| crystal | space group | theory | result |
|---|---|---|---|
| Sr6Ag2N | P21/c, No. 14 | r²SCAN | volume of the unit cell 633.2 Å³; number of atoms in the cell 18 |
| Li3BaInO4 | P42/m, No. 84 | r²SCAN | volume of the conventional unit cell (36 atoms) 461.5 Å³ |
| Ba4P2S | Cmce | HISS+SOC | unit cell volume 1075 Å³; number of atoms in the cell 28 |
| Zr5TiGa2C2 | Amm2, No. 38 | SCAN+rVV10 | unit cell volume 341.1 Å³; number of atoms in the cell 20 |
| In8Se7S | Pm | LDA | unit cell volume 445.0 Å³; number of atoms in the cell 16; volume per atom 27.81 Å³ |
| AgHgGa2O4 | P-6m2, No. 187 | r²SCAN | cell volume V 101.0 Å³; number of formula units Z 1; volume per atom 12.62 Å³ |
| ScHfRhZn | P4mm, No. 99 | r²SCAN | unit cell volume 70.24 Å³; number of formula units Z 1 |
| Si5CGe4 | R3m, No. 160 | PBEsol | unit-cell volume (hexagonal axes) 571.4 Å³; number of formula units Z 3; volume per atom 19.05 Å³ |